RbScGaF7 in Imma | SevenNet-l3i5+D3(BJ) (machine-learned potential) | cell volume (Z = 4) 548.5 Å³
CuPt in Pm-3m | PET-MAD-S 1.6 (machine-learned potential) | cell volume (2 atoms) 27.03 Å³
KNb12C8Se8 in P3m1 | r2SCAN | cell volume (Z = 1) 523.5 Å³ | volume per atom 18.05 Å³
Ce2ZrO6 in P-3m1 | LDA | cell volume (9 atoms) 108.9 Å³
YNbO4 (yttrium niobate) in Cmmm | SevenNet-l3i5+D3(BJ) (machine-learned potential) | cell volume 162.8 Å³ | number of formula units Z 2
Nb3CoN in Cmcm | r2SCAN | cell volume (Z = 4) 278.4 Å³
CrRhIr2 in Ama2 | r2SCAN | cell volume 218.2 Å³ | number of atoms in the cell 16 | volume per atom 13.64 Å³
BaLa2Au2ZnSb4 in I-42d | r2SCAN+rVV10 | cell volume 1080 Å³ | number of atoms in the cell 40
Sb4Se3SI4 in Pm | PBE+D3(BJ) | cell volume 362.9 Å³ | number of formula units Z 1 | volume per atom 30.24 Å³
Ga5Al2P5Sb2 in R3m | MACE-MPA-0 (machine-learned potential) | cell volume (hexagonal axes) 972.6 Å³ | number of atoms in the cell 42
SbAsBr5F3 in Cm | r2SCAN+D4 | cell volume (Z = 2) 581.6 Å³ | volume per atom 29.08 Å³
Mg4BeSi5F30 in P1 | r2SCAN | cell volume (Z = 1) 441.2 Å³
Ga2AlN3 in P3m1 | PBEsol | cell volume 132.8 Å³ | number of formula units Z 2 | volume per atom 11.06 Å³
CaMg2 in P63/mmc | vdW-DF-cx | cell volume (Z = 4) 335.8 Å³ | volume per atom 27.98 Å³
Na2ZnGe2Se6 in I4/mcm | r2SCAN | cell volume 1166 Å³ | number of atoms in the cell 44
Cu3B2O6 in P-1 | r2SCAN+U+rVV10 | cell volume 218.5 Å³ | number of formula units Z 2